Compound, Symmetry, Functional, Mean Bader basin volume (Rb) [Å³], Mean Bader basin volume (Ni) [Å³], Mean Bader basin volume (Rh) [Å³], Mean Bader basin volume (F) [Å³]
rubidium nickel rhodium fluoride (Rb2Ni3RhF12), #166, r2SCAN+U, 29.4, 8.3, 11.3, 14.2